strained cells' levels (r2SCAN, without spin-orbit coupling) gives tetragonal Ag1 Al1 Ge1 Te4 in I-4, tetragonal (temperature: 600, bands: hse06, carriers: holes, doping: 19) a hole deformation potential of 3.1 eV.